First-principles data

Crystal, Symmetry, Functional, Result
C12H10Cl3N2Sb, P-1, r2SCAN+rVV10, m* of holes at 4° from the a-axis 3.4 mₑ; hole mass 16° off [01−1] 18 mₑ; hole mass 17° off [1−1−1] 35 mₑ
Ni2K3AsO6, #12, r2SCAN+U, hole eff. mass (7° from bc-plane normal) 8.9 mₑ; effective hole mass parallel to b 10 mₑ; effective mass of holes at 7° to the c-axis 25 mₑ
MnCuTlS2, #119, DFT (r2SCAN), "basal-plane hole effective mass 1.1 mₑ; c-axis hole mass mh,c 12 mₑ"
AuYCaTe2Se, #63, r2SCAN+rVV10, "a-axis hole mass mh,a 0.39 mₑ; effective hole mass parallel to b 0.61 mₑ; c-axis hole mass mh,c 0.86 mₑ"
BaIn2P2, P21/c, r2SCAN+rVV10, effective mass of holes at 4° to the c-axis 0.53 mₑ; effective hole mass parallel to b 0.90 mₑ; hole eff. mass (4° from bc-plane normal) 0.95 mₑ
RbRhS2, R-3m, DFT (r2SCAN), "basal-plane hole effective mass 1.1 mₑ; c-axis hole mass mh,c 2.0 mₑ"
BiSr2Cs2P, #99, r2SCAN+rVV10, "basal-plane hole effective mass 0.97 mₑ; c-axis hole mass mh,c 6.5 mₑ"
Gd2Cl5, #11, r2SCAN+rVV10, m* of holes at 3° from the a-axis 1.6 mₑ; effective hole mass parallel to b 2.6 mₑ; hole effective mass at 3° from the c* axis 8.4 mₑ